Computed values

[HSE06] CaMgOS (Pca21), (100) surface, ending in Mg over O, from the bulk band edges: surface electron affinity = 1.43 eV
[r2SCAN] Ca₆SnO₈ (Fm3̄m, No. 225), (100) surface, Ca₂SnO₄-terminated, with O beneath, from the bulk band edges: surface electron affinity = 1.33 eV
[r2SCAN] anhydrous magnesium sulfate (MgSO₄) (Cmcm, No. 63), (111) surface, terminated by half a layer of Mg, with O, 2 O, S and MgO beneath, from the bulk band edges: surface electron affinity = 1.80 eV
[r2SCAN] Pd₂S₃ (Pmmn, No. 59), sheet, layer count 2: surface electron affinity = 4.67 eV
[HSE06] Mg30CdZnO32 (P4/mmm), (100) surface, ending in Mg6CdZnO8 over Mg8O8, from the bulk band edges: surface electron affinity = 0.04 eV
[HSE06] Y₂ScCrS₆ (P2₁/c, No. 14), (010) surface, S-terminated, with S and Y beneath, from the bulk band edges: surface electron affinity = 4.30 eV
[r2SCAN+U+rVV10] β-K2SO4-type dirubidium tetrachlorocobaltate, (001) surface, Rb-terminated, with 2 Cl, pattern: 1 of 2 that end so beneath, from the bulk band edges: surface electron affinity = 2.62 eV
[HSE06] strontium zirconium selenide (SrZrSe₃) (Pnma, No. 62), (001) surface, Se-terminated, with Sr beneath, from the bulk band edges: surface electron affinity = 4.27 eV